Computed values

When a L12-ordered CuAu3 (110)/cubic magnesium aluminate (110) stack is calculated with r2SCAN+rVV10, the minimum atom–atom distance between film and substrate is 1.88 Å and the dipole-induced potential shift at the interface is 0.23 eV.
When CrNa6P4 in P63mc is calculated with r²SCAN, the m_e* (DOS) is 6.4 m₀, the conduction-band effective DOS at 300 K is 4.1e+20 cm^-3, the energy separation between the two lowest conduction bands is 0.00 eV, the hole mass is 2.0 m₀, the hole density-of-states effective mass is 5.8 m₀ and the effective density of states in the valence band at 300 K is 3.5e+20 cm^-3.
We ran r²SCAN on the (111) surface of Y2ScCrS6 in P21/c (ending in S over 3 S) and found that its height of occupied surface states above the valence-band maximum (VBM) is 0.44 eV, its surface LUMO depth below the bulk conduction band minimum is 0.13 eV and its isotropic part of the surface stress tensor (positive for tension) is 1.1 N/m.
We ran r2SCAN+rVV10 on In2As in P-3m1 and found that its visible light transmission (VLT) through a 10 nm film is 11 %, its spectral width of the hyperbolic regime is 0.00 eV and its interband ε_2 averaged over 800–2500 nm is 18.
When AlMgIO6 in P-31c is calculated with r2SCAN shifted to the HSE06 gap, the photon energy hν at the 1 per micron onset of direct absorption is 4.97 eV, the theoretical onset energy in excess of the band gap E_g is 0.25 eV, the photon energy hν at the 10 per micron onset of direct absorption is 5.46 eV, the α_direct at λ = 589 nm is 0.00 per μm and the photovoltaic efficiency limit of a 0.5 μm film from direct optical transitions is 0.0 %.
We ran DD-RSH-CAM on a sulfur-on-antimony antisite defect (S_Sb) in antimony(III) sulfide in P-1 (2i site at (0.06, 0.14, 0.15)) and found that its (+1/-1) defect level above the top of the valence band is 1.37 eV and its (+1/-1) defect level below the bottom of the conduction band is 1.36 eV.
When the 193Ir Mössbauer spectrum of Ir3Ge4 in Pnma is calculated with r²SCAN, the mean isomer shift δ with respect to metallic iridium is -0.61 mm/s.
When NbPtAl2 in P4/mmm (+1.5% uniaxial strain along [001]) is calculated with r²SCAN, the V/N is 16 Å³/atom.
When Sn4Ga3CuSr2 in P-4m2 is calculated with r²SCAN, the mass density is 6.07 g/cm³.
We ran r²SCAN on Ga2Ti4CO in P-3m1 and found that its interband ε_2 at 0.5 eV is 62, its interband ε_2 at 0.75 eV is 47, its interband ε_2 at 1 eV is 37, its interband ε_2 at 1.25 eV is 32, its interband ε_2 at 1.5 eV is 27 and its interband ε_2 at 2 eV is 21.
We ran r²SCAN on ZnInAlS4 in I-4 (+1.5% biaxial strain in the (100) plane) and found that its static relative permittivity is 8.
When Cu2CoBa in R-3m is calculated with HISS (remark: doubtful: the cell isn't fully relaxed), the V/N is 23 Å³/atom.
We ran r2SCAN+rVV10 shifted to the HSE06 gap on EuTlCl3 in Cmcm and found that its real part of the refractive index for E ∥ a at 589 nm is 1.98, its refractive index along the b axis at 589 nm is 1.91 and its refractive index for 589 nm light polarised parallel to the c-axis is 1.91.
When SrCo3Si7 in R-3c is calculated with r²SCAN, the unscreened Drude plasma frequency ħω_p is 2.52 eV, the unscreened plasma energy (minimum over polarisation directions) is 2.05 eV, the lowest plasmon energy is 17.82 eV, the solar absorptance at zero transmittance is 50 %, the visible light transmission (VLT) through a 10 nm film is 19 % and the spectral width of the hyperbolic regime is 0.00 eV.
We ran r²SCAN on Ni8Ge2Sb in C2/m and found that its density of states at the Fermi level with spin-orbit coupling is 0.64 per eV per atom.
When Y3InC in Pm-3m is calculated with r²SCAN, the E_form is -0.7 eV atom⁻¹.
We ran r²SCAN on Eu2BN2Cl in R-3m and found that its reflectance trough wavelength is 410 nm and its reflectivity at the dip is 9 %.
We ran r2SCAN+rVV10 on Cd4TeSe3 in Pmm2 and found that its lowest antisite pair formation energy is 3.59 eV.
We ran r²SCAN on KSbS2O8 in P21/c and found that its energy above the ground-state hull is 0.0 meV per atom, its atomization energy per atom is 4.28 eV atom⁻¹, its mass density is 3.40 g/cm³ and its energy of formation including the spin-orbit interaction is -1.610 eV atom⁻¹. When KSbS2O8 (phase not stated) is measured, the density is 3.3396 g/cm³ (277 K).
When an aluminum substitutional on silicon (Al_Si) in osmium sesquisilicide in Pbcn (Wyckoff 8d, x = 0.18, y = 0.06, z = 0.59, optimal growth conditions for forming this defect) is calculated with r2SCAN with HSE06 band edges, the E_f(q = 0, E_F = E_VBM) is 1.04 eV and the E_f(q = -1, E_F = E_VBM) is 1.05 eV.
When hole transport in ordered CuBSe0.5S1.5 in C2 is calculated with r2SCAN + spin-orbit coupling, the thermoelectric power at 600 K and a carrier density of 1e+18 cm⁻³ is 648 μV/K, the thermoelectric power at 600 K and a carrier density of 1e+19 cm⁻³ is 451 μV/K, the thermoelectric power at 600 K and a carrier density of 1e+20 cm⁻³ is 269 μV/K and the thermoelectric power at 600 K and a carrier density of 1e+21 cm⁻³ is 137 μV/K.
We ran PET-OMat-S (machine-learned potential) on SnS3 in P4/mmm and found that its V/N is 21 Å³/atom.
When Al4Pd2Ir in Cmmm is calculated with r²SCAN, the density of states at the Fermi level with spin-orbit coupling is 0.28 per eV per atom.
When CrYB4 in Pbam is calculated with r2SCAN+rVV10, the maximum local moment m_max is 1.63 Bohr magnetons, the μ_0M is 0.00 T, the abs((N_↑ − N_↓)/(N_↑ + N_↓)) at E_F is 0.00 % and the magnetic energy difference ΔE = E_other − E_FM (lowest-energy other order) is -219 meV per magnetic atom.